compound & symmetry & system & functional & remark & formation energy [eV per atom] \\
\hline
Zn$_{0.938}$Pt$_{0.062}$O & P6$_{3}$mc & disordered solid solution & r2SCAN & The cell didn't keep the structure that is given, since its atoms moved up to 1.2 Å from their sites, so its values are those of a distorted form & -1.50 \\
orthorhombic perovskite lanthanum yttriate & - & - & HSE06 & - & -3.59 \\
SnLa$_{2}$Br$_{8}$ & C2/m & - & r²SCAN+rVV10 & - & -1.85 \\
lacunar spinel GaTi$_{4}$S$_{8}$ & - & - & optB86b-vdW & doubtful: it includes the strain energy of another functional's geometry & -1.43 \\
Ca$_{3}$C$_{3}$Se & P1 & - & r2SCAN & - & -0.76 \\
V$_{2}$Zr$_{2}$B$_{3}$ & C2/m & - & N12 & doubtful: it includes the strain energy of another functional's geometry & -0.43 \\
Sn$_{3}$AuPt$_{4}$Ba$_{2}$ & P$\bar{4}$m2 & - & r2SCAN & - & -0.77 \\
AlTi$_{2}$O & P6$_{3}$/mmc & - & r2SCAN & - & -1.61 \\
Cd$_{5}$Mg$_{2}$Se$_{7}$ & R3m & - & PBEsol & - & -0.75 \\
CsHg2Cl5 & P21/m & - & r²SCAN+rVV10 & - & -1.26 \\
KNaAl$_{2}$O$_{9}$As$_{2}$ & Pnma & - & r2SCAN & - & -2.25 \\
Y4AlGaSn4 & Pmmm & 1 + 1 superlattice & r²SCAN+D3(BJ) & doubtful: it includes the strain energy of another functional's geometry & -0.70 \\
ZnHgTe2 & P3m1 & - & PBEsol & - & -0.26 \\
K3DyBi2Se6 & C2/m & - & r²SCAN+rVV10 & - & -1.30 \\
AuK$_{8}$I$_{3}$Br$_{4}$ & R$\bar{3}$m & - & r²SCAN+rVV10 & - & -1.63 \\
ordered Cd$_{0.25}$Hg$_{0.25}$Zn$_{0.5}$Se & P3m1 & - & TM & - & -0.43 \\